NbVAu (Fmm2) by r2SCAN → density of states at the Fermi energy including spin-orbit interaction 0.64 per eV per atom
MnN4H8Cl2 (C2/m) by HSE06 → high-frequency dielectric constant 2.87, n 1.69, birefringence magnitude 0.094, below-bandgap Fresnel reflectance 0.066, electronic polarizability volume 13.2 Å³ per formula unit